Simulation summary

[PBEsol] Fe5BGe2 (I4/mcm): conventional cell volume = 347.8 Å³, number of formula units Z = 4
[PET-OMAD-S (machine-learned potential)] In6Se7 (P21/m): volume of the unit cell (26 atoms) = 657.8 Å³, volume per atom = 25.30 Å³
[r2SCAN] monoclinic Sr3Zn6Al3SiGe2 (C2, No. 5): unit-cell volume (Z = 2) = 597.7 Å³
[r2SCAN] rhombohedral YMg3Cu8 (R3m, No. 160): unit cell volume (hexagonal axes, Z = 3) = 529.9 Å³
[PBE0] hexagonal Cs3TaO4 (P6_3mc, No. 186): cell volume = 447.8 Å³, number of formula units Z = 2, volume per atom = 27.99 Å³
[r²SCAN+rVV10] orthorhombic BaZn2O3 (Cmc2_1, No. 36): unit-cell volume = 352.8 Å³, number of atoms in the cell = 24
[r2SCAN] SnSi7 (P-43m): unit cell volume = 173.9 Å³, number of formula units Z = 1
[optB88-vdW] hexagonal ZnPbTi4N2 (P-6m2, No. 187): cell volume V = 114.7 Å³, number of atoms in the cell = 8
[PET-OMat-S (machine-learned potential)] trigonal InGaNSb (P3m1, No. 156): unit cell volume = 89.59 Å³, number of formula units Z = 1
[r2SCAN] hexagonal CaCu2Ge (P6_3/mmc, No. 194): unit cell volume (8 atoms) = 147.2 Å³
[r2SCAN] FeIr3 (P4/mmm): volume of the conventional unit cell = 54.88 Å³, number of atoms in the cell = 4
[PET-MAD-S 1.6 (machine-learned potential)] CoB (Pnma): cell volume V (8 atoms) = 60.24 Å³, volume per atom = 7.531 Å³
[r2SCAN] tetragonal K4PbTe3 (I4/mcm, No. 140): conventional cell volume (32 atoms) = 1177 Å³, volume per atom = 36.78 Å³
[rev-vdW-DF2] Cu2MoTe4 (I-42m): cell volume V (14 atoms) = 382.1 Å³, volume per atom = 27.29 Å³
[r²SCAN+rVV10] ZnAl2SnAs4 (I-4): unit-cell volume (16 atoms) = 380.5 Å³
[r2SCAN] tetragonal KNaO (P4/nmm, No. 129): conventional cell volume (Z = 2) = 97.14 Å³